Simulation summary

HgZn₂Te₃ (space group Cc) / r²SCAN+rVV10 / net moment per formula unit: 0.00 μB
Li₅CuO₄ (space group C2/m) / r2SCAN meta-GGA / net moment per formula unit: 0.00 μB
CsBaF3 (space group R3c) / r²SCAN+rVV10 / net moment per formula unit: 0.00 μB
CoNiSi₂ (space group Pmm2) / DFT (PBEsol) / net moment per formula unit: 0.26 μB
TiCrP₈ (space group C2) / r2SCAN meta-GGA (remark: doubtful) / net moment per formula unit: 0.25 μB
CdMn₅Al₄As₄Se₆ (space group R3m) / r2SCAN meta-GGA / net moment per formula unit: 0.00 μB
PrB₂O₄Cl (space group P2₁) / r²SCAN+rVV10 (remark: 4f moments left out) / net moment per formula unit: 0.00 μB
MgFe₄As₁₀ (space group R3m) / DFT (PBE) (remark: another spin order may be lower) / net moment per formula unit: 6.66 μB
ReRh (space group Pmma) / r2SCAN meta-GGA / net moment per formula unit: 0.00 μB
Ta₄Co₆RhCu (space group Cm) / r2SCAN meta-GGA (remark: another spin order may be lower) / net moment per formula unit: 8.69 μB
Ti3WC (space group Pm-3m) / r2SCAN meta-GGA / net moment per formula unit: 0.00 μB
MgNi₂As (space group Fm-3m) / r2SCAN meta-GGA / net moment per formula unit: 0.00 μB
Pb2SnF6 (space group C2/c) / r2SCAN meta-GGA / net moment per formula unit: 0.00 μB
AgCu₂PO₄ (space group P4/nmm) / r²SCAN+rVV10 / net moment per formula unit: 0.00 μB
CdMnS2 (space group Cm) / PBE0 / net moment per formula unit: 0.00 μB
Pd₄Zn₉ (space group I-42m) / r2SCAN meta-GGA / net moment per formula unit: 0.00 μB
AlSiS₃ (space group P-1) / optB86b-vdW / net moment per formula unit: 0.00 μB
Cu2WO4 (space group Pbcn) / r2SCAN meta-GGA / net moment per formula unit: 0.00 μB
Zr₃Al₂Si (space group Pnma) / r2SCAN meta-GGA / net moment per formula unit: 0.00 μB
Be6MnFeCo2Zn6 (space group I-42m) / DFT-LDA (remark: another spin order may be lower) / net moment per formula unit: 3.39 μB
Hg4SeS3 (space group P-43m) / r2SCAN meta-GGA / net moment per formula unit: 0.00 μB
perovskite SrFeO₃ / SOGGA / net moment per formula unit: 3.45 μB
Co₃Ni₂Cu₂ (space group R3m) / DFT (PBEsol) (remark: another spin order may be lower) / net moment per formula unit: 5.83 μB
Zr₃Zn₃N (space group Fd-3m) / r²SCAN+rVV10 / net moment per formula unit: 0.00 μB
Nb₄I₁₃Br₃ (space group P1) / r²SCAN+rVV10 / net moment per formula unit: 0.00 μB
SrLuCuTe3 (space group Cmcm) / r²SCAN+rVV10 / net moment per formula unit: 0.00 μB
KAg₂AcCl₆ (space group P-1) / r²SCAN+rVV10 / net moment per formula unit: 0.00 μB
Sc₄Se₃S (space group Pm-3m) / r²SCAN+rVV10 / net moment per formula unit: 0.00 μB
W₄Ni₄BeB₃ (space group Pm) / r2SCAN meta-GGA / net moment per formula unit: 0.00 μB
MnNiSi (space group Pnma) / r2SCAN meta-GGA / net moment per formula unit: 3.05 μB
Ag2CrF6 (space group P-3m1) / r2SCAN meta-GGA (remark: another spin order may be lower) / net moment per formula unit: 2.00 μB
Sc₄OsC₄ (space group Pmmm) / r2SCAN meta-GGA / net moment per formula unit: 1.00 μB